Task: estimate the r2SCAN result for TaMn4Ir in F-43m.
Answer: theoretical E_g (with SOC) 0.00 eV

Q: What does HSE06 give for Sr4Zr3TiO12 in P4/mmm?
A: The theoretical E_g (with SOC) is 3.41 eV, the crystal density is 5.27 g/cm³ and the E_compound − E_competing phases is 52 meV/atom.

Q: What does r2SCAN give for Au6Zn5Sn in P2/m?
A: The theoretical E_g (with SOC) is 0.00 eV.

Q: What does r2SCAN give for AmMg₂FeH₈ (americium magnesium iron hydride) in P3̄m1?
A: The theoretical E_g (with SOC) is 0.00 eV.

Task: estimate the r2SCAN result for Y6C2Te3Se in C2/m.
Answer: theoretical E_g (with SOC) 0.00 eV

Task: estimate the HSE06 result for Cu₂Ta₃S₆ (copper tantalum sulfide) in Cmc2₁.
Answer: theoretical E_g (with SOC) 0.00 eV

Q: What does HSE06 give for RbHgTe (rubidium mercury telluride) in Imm2?
A: The theoretical E_g (with SOC) is 0.00 eV.

Q: What does r2SCAN give for MnPd₇Au₄ intermetallic in P1̄?
A: The theoretical E_g (with SOC) is 0.00 eV.

Task: estimate the r2SCAN result for Zr₆RhSn₂ intermetallic in P6̄2m.
Answer: theoretical E_g (with SOC) 0.00 eV

Q: What does r2SCAN give for Pd₁₃Sb₂ (palladium antimonide) in P1̄?
A: The theoretical E_g (with SOC) is 0.00 eV.

Q: What does r2SCAN+rVV10 give for Rb₂NaZnBi₂ intermetallic in Ibam?
A: The theoretical E_g (with SOC) is 0.00 eV.

Q: What does HSE06 give for a randomly mixed alloy of SrY₀.₂₅In₁.₇₅O₄ in Pnma?
A: The theoretical E_g (with SOC) is 3.69 eV and the theoretical E_g^dir is 3.85 eV.

Task: estimate the r2SCAN result for Ca3YAu4 in Im-3m.
Answer: theoretical E_g (with SOC) 0.00 eV

Q: What does HSE06 give for Mg₃₀CoSnO₃₂ (magnesium cobalt tin oxide) in P4/mmm?
A: The theoretical E_g (with SOC) is 2.24 eV.

Q: What does r2SCAN give for Y₆AuSe₂S₃ in C2/m?
A: The theoretical E_g (with SOC) is 0.00 eV.

Task: estimate the r2SCAN result for TaW3 in P4/mmm.
Answer: theoretical E_g (with SOC) 0.00 eV

Q: What does r2SCAN+rVV10 give for Sr₃Zn₂Sb₄ (strontium zinc antimonide) in C2/m?
A: The theoretical E_g (with SOC) is 0.00 eV.

Task: estimate the HSE06 result for a randomly mixed alloy of Mg₂Ge₀.₄₈₆Si₀.₅₁₄ in Fm3̄m.
Answer: theoretical E_g (with SOC) 0.49 eV and theoretical band gap bowing parameter 0.02 eV

Q: What does r2SCAN give for CaAg₂Au₄Al intermetallic in R3̄m?
A: The theoretical E_g (with SOC) is 0.00 eV.

Task: estimate the HSE06 result for a randomly mixed alloy of Mg₀.₆₂₅Zn₀.₃₇₅Al₂O₄ in Fd3̄m.
Answer: theoretical E_g (with SOC) 6.59 eV and theoretical band gap bowing parameter 0.59 eV

Q: What does r2SCAN give for Rh₃GeBi₂ in Cmc2₁?
A: The theoretical E_g (with SOC) is 0.00 eV.

Q: What does r2SCAN give for Mg₂Hf intermetallic in I4/mmm?
A: The theoretical E_g (with SOC) is 0.00 eV.

Task: estimate the r2SCAN result for LaRhPt4 in Cmmm.
Answer: theoretical E_g (with SOC) 0.00 eV

Q: What does r2SCAN give for TiCoRhSn intermetallic in F4̄3m?
A: The theoretical E_g (with SOC) is 0.00 eV.

Q: What does r2SCAN give for NiPt₃Al₂ intermetallic in Cmmm?
A: The theoretical E_g (with SOC) is 0.00 eV.

Task: estimate the HSE06 result for a random alloy of InP0.378As0.622 in F-43m.
Answer: theoretical E_g (with SOC) 0.70 eV and theoretical band gap bowing parameter 0.09 eV

Task: estimate the r2SCAN result for BaIrAl₃ intermetallic in Imma.
Answer: theoretical E_g (with SOC) 0.00 eV

Task: estimate the HSE06 result for a randomly mixed alloy of NbP₀.₅V₀.₅O₅ in Pnma.
Answer: theoretical E_g (with SOC) 3.63 eV, theoretical E_g^dir 3.65 eV and theoretical band gap bowing parameter -0.49 eV

Task: estimate the HSE06+D3 result for MgCdGe₂N₄ in Pc.
Answer: theoretical E_g (with SOC) 3.06 eV and E_compound − E_competing phases 29 meV/atom

Q: What does r2SCAN give for Sc2Ta4Sn3C3 in C2/c?
A: The theoretical E_g (with SOC) is 0.00 eV.